Calculated properties

Q: What does r2SCAN+rVV10 give for intermetallic SrCaBi2 (space group P4/mmm)?
A: The mean Bader charge (Sr) is 1.34 e, the mean Bader charge (Ca) is 1.38 e and the mean Bader charge (Bi) is -1.36 e.

Q: What does r2SCAN give for holmium ruthenium germanide (Ho3Ru2Ge3) (space group Cmcm)?
A: The mean Bader charge (Ho) is 1.54 e, the mean Bader charge (Ru) is -1.01 e and the mean Bader charge (Ge) is -0.86 e.

Q: What does r2SCAN+U give for Ca3Fe2Si3O12 garnet?
A: The mean Bader charge (Ca) is 1.61 e, the mean Bader charge (Fe) is 2.00 e, the mean Bader charge (Si) is 3.30 e and the mean Bader charge (O) is -1.56 e.

Task: estimate the r2SCAN result for BiIr4S8 (space group C2/m).
Answer: mean Bader charge (Bi) 0.94 e, mean Bader charge (Ir) 0.61 e and mean Bader charge (S) -0.42 e

Q: What does r2SCAN give for VNi14As (space group P4/mmm)?
A: The mean Bader charge (V) is 1.12 e, the mean Bader charge (Ni) is -0.07 e and the mean Bader charge (As) is -0.16 e.

Q: What does r2SCAN give for intermetallic Sc4IrPd2Ag (space group R-3m)?
A: The mean Bader charge (Sc) is 1.60 e, the mean Bader charge (Ir) is -2.17 e, the mean Bader charge (Pd) is -1.51 e and the mean Bader charge (Ag) is -1.19 e.

Task: estimate the r2SCAN result for Ca2Pd4SbAs3 (space group P-4m2).
Answer: mean Bader charge (Ca) 1.46 e, mean Bader charge (Pd) -0.49 e, mean Bader charge (Sb) 0.19 e and mean Bader charge (As) -0.39 e

Q: What does r2SCAN give for YAgAu3 (space group P21/m)?
A: The mean Bader charge (Y) is 1.82 e, the mean Bader charge (Ag) is -0.03 e and the mean Bader charge (Au) is -0.60 e.